crystal  symmetry  system  method  remark  result
BaCuAs  P$\bar{6}$m2, No. 187  conduction electrons  r2SCAN + spin-orbit coupling  The undoped crystal's own electrons and holes change the coefficient by 10 μV/K or more up to 10¹⁹ per cm³ at 300 K, up to 10²⁰ at 600 K and up to 10²¹ at 900 K, and the second set's often at heavier doping and lower temperature too. Those values, of which some even have their sign reversed, hang on the gap, and on giving electrons and holes the same relaxation time. r2SCAN usually makes a gap too narrow. HSE06 gives these bands a gap of 0.55 eV  600 K Seebeck coefficient when doped to 1e+18 carriers per cubic centimeter 104 uV/K; 600 K Seebeck coefficient when doped to 1e+19 carriers per cubic centimeter 82 uV/K; 600 K Seebeck coefficient when doped to 1e+20 carriers per cubic centimeter -177 uV/K; 600 K Seebeck coefficient when doped to 1e+21 carriers per cubic centimeter -222 uV/K
ZnGa2O4  Imma  holes  HSE06 + spin-orbit coupling  -  600 K Seebeck coefficient when doped to 1e+18 carriers per cubic centimeter 787 uV/K; 600 K Seebeck coefficient when doped to 1e+19 carriers per cubic centimeter 589 uV/K; 600 K Seebeck coefficient when doped to 1e+20 carriers per cubic centimeter 390 uV/K; 600 K Seebeck coefficient when doped to 1e+21 carriers per cubic centimeter 189 uV/K
Y2ZrO5  Pnma  holes  r2SCAN + spin-orbit coupling  -  600 K Seebeck coefficient when doped to 1e+18 carriers per cubic centimeter 689 uV/K; 600 K Seebeck coefficient when doped to 1e+19 carriers per cubic centimeter 492 uV/K; 600 K Seebeck coefficient when doped to 1e+20 carriers per cubic centimeter 302 uV/K; 600 K Seebeck coefficient when doped to 1e+21 carriers per cubic centimeter 144 uV/K
Zn$_{2}$Sn$_{2}$SbAs$_{3}$  C2, No. 5  hole carriers  r2SCAN + spin-orbit coupling  The undoped crystal's own electrons and holes change the coefficient by 10 μV/K or more up to 10¹⁸ per cm³ at 300 K, up to 10¹⁹ at 600 K and up to 10¹⁹ at 900 K, and the second set's often at heavier doping and lower temperature too. Those values, of which some even have their sign reversed, hang on the gap, and on giving electrons and holes the same relaxation time. r2SCAN usually makes a gap too narrow. HSE06 gives these bands a gap of 0.46 eV  600 K Seebeck coefficient when doped to 1e+18 carriers per cubic centimeter -22 uV/K; 600 K Seebeck coefficient when doped to 1e+19 carriers per cubic centimeter 258 uV/K; 600 K Seebeck coefficient when doped to 1e+20 carriers per cubic centimeter 155 uV/K; 600 K Seebeck coefficient when doped to 1e+21 carriers per cubic centimeter 66 uV/K
magnesium tungsten oxide (MgWO$_{4}$)  P2/c, No. 13  conduction electrons  r2SCAN + spin-orbit coupling  -  600 K Seebeck coefficient when doped to 1e+18 carriers per cubic centimeter -744 uV/K; 600 K Seebeck coefficient when doped to 1e+19 carriers per cubic centimeter -546 uV/K; 600 K Seebeck coefficient when doped to 1e+20 carriers per cubic centimeter -349 uV/K; 600 K Seebeck coefficient when doped to 1e+21 carriers per cubic centimeter -163 uV/K
SrAgScSe$_{3}$  P2$_{1}$/m, No. 11  hole carriers  HSE06 + spin-orbit coupling  -  600 K Seebeck coefficient when doped to 1e+18 carriers per cubic centimeter 560 uV/K; 600 K Seebeck coefficient when doped to 1e+19 carriers per cubic centimeter 364 uV/K; 600 K Seebeck coefficient when doped to 1e+20 carriers per cubic centimeter 181 uV/K; 600 K Seebeck coefficient when doped to 1e+21 carriers per cubic centimeter 51 uV/K
MgSiAsP  Cc, No. 9  conduction electrons  r2SCAN + spin-orbit coupling  -  600 K Seebeck coefficient when doped to 1e+18 carriers per cubic centimeter -455 uV/K; 600 K Seebeck coefficient when doped to 1e+19 carriers per cubic centimeter -262 uV/K; 600 K Seebeck coefficient when doped to 1e+20 carriers per cubic centimeter -113 uV/K
Na$_{2}$PdH$_{4}$  I4/mmm, No. 139  conduction electrons  HSE06 + spin-orbit coupling  -  600 K Seebeck coefficient when doped to 1e+18 carriers per cubic centimeter -579 uV/K; 600 K Seebeck coefficient when doped to 1e+19 carriers per cubic centimeter -382 uV/K; 600 K Seebeck coefficient when doped to 1e+20 carriers per cubic centimeter -196 uV/K; 600 K Seebeck coefficient when doped to 1e+21 carriers per cubic centimeter -60 uV/K